Computed values

According to DFT-r2SCAN, the nickel scandium nitride NiSc4N3 in P63/mmc, hexagonal (remark: the magnetic order is undecided) has a net moment per formula unit of 0.00 μB.

At the DFT-HSE06 level, ZnBeSiO4 in R3, rhombohedral shows a net moment per formula unit of 0.00 μB.

At the DFT-r2SCAN level, intermetallic UCoSn in P-62m, hexagonal (remark: doubtful) shows a net moment per formula unit of 2.10 μB.

At the r2SCAN+rVV10 level, the lithium manganese telluride Li2Mn3Te4 in P-3m1, trigonal shows a net moment per formula unit of 0.00 μB.

At the DFT-r2SCAN level, intermetallic Li4CaZn in Cmmm, orthorhombic shows a net moment per formula unit of 0.00 μB.

At the DFT-r2SCAN level, Ca5Si3F in I4/mcm, tetragonal shows a net moment per formula unit of 0.97 μB.

According to DFT-HSE06, NaSm3SiS7 in P63, hexagonal (remark: 4f moments left out) has a net moment per formula unit of 0.00 μB.

According to DFT-r2SCAN, P4O9 in Pm has a net moment per formula unit of 0.00 μB.

According to DFT-r2SCAN, intermetallic LiMgAl2 in F-43m, cubic has a net moment per formula unit of 0.00 μB.

According to DFT-r2SCAN, tantalum hemicarbide (Ta2C) in P3m1, trigonal has a net moment per formula unit of 0.00 μB.

At the DFT-r2SCAN level, Ag5FeGe2O8 in C2, monoclinic (remark: another spin order may be lower) shows a net moment per formula unit of 5.01 μB.

At the DFT-r2SCAN level, the vanadium manganese ruthenium germanide VMnRuGe in F-43m, cubic shows a net moment per formula unit of 0.00 μB.

According to HSE06+D3, Hg3(BF4)2F4 in P-1, triclinic has a net moment per formula unit of 0.00 μB.

At the BEEF-vdW level, intermetallic Hf4Fe3Ir in P4/mmm, tetragonal (remark: another spin order may be lower) shows a net moment per formula unit of 0.83 μB.

According to DFT-r2SCAN, the iron rhodium nitride Fe6Rh2N in I4/mmm, tetragonal has a net moment per formula unit of 18.65 μB.

According to MS0, Sr8RuPtO12 in R-3 (remark: another spin order may be lower) has a net moment per formula unit of 2.00 μB.